crystal	space group	system	functional	remark	result
YIrO5	C2/c	-	r2SCAN	-	ΔE_f -1.68 eV/atom
bismuth oxyselenide (101) [I4/mmm] deposited on zinc sulfide (10-10) [P63mc] [4H polytype]	-	-	r²SCAN+rVV10	-	ideal work of separation (W_sep) 0.64 J/m2; minimum atom–atom distance between film and substrate 2.02 angstrom; dipole potential step across the interface -1.83 eV
Sr3La2O6	I4/mmm	-	r²SCAN+D3(BJ)-ATM	-	conduction-band effective mass 0.42 m₀
amorphous Hf82Zr18 oxide	-	-	r2SCAN	a learned potential made the glass	static k value 21.457
SnGeSe4	C2	-2% uniaxial strain along [100]	HSE06	without LO-TO splitting	highest optical phonon frequency at Γ 290 cm-1
Y3ZnS2	Immm	-	r2SCAN	-	EFG tensor eigenvalue V_zz for Zn 4.50 ×10²¹ V/m²; zinc electric field gradient (EFG) asymmetry parameter 0.51; unsigned quadrupole coupling constant (QCC) of Zn 13.3 MHz; highest zero-field quadrupole resonance frequency of the Zn nuclei 3.80 MHz; EFG tensor eigenvalue V_zz for S -0.38 ×10²¹ V/m²; sulfur electric field gradient (EFG) asymmetry parameter 0.89
CaIn7	Fm-3m	-	r2SCAN	-	K_0 42 GPa
LaY3Mn4Si4	P4mm	-	r2SCAN	-	lanthanum 5d occupation number per atom 2.4; lanthanum 5d band centre (filled states only, Fermi level at zero) -2.19 eV; lanthanum 4f occupation number per atom 0.2; lanthanum 4f band centre (filled states only, Fermi level at zero) -1.74 eV; yttrium 4d occupation number per atom 2.1; yttrium 4d band centre (filled states only, Fermi level at zero) -2.19 eV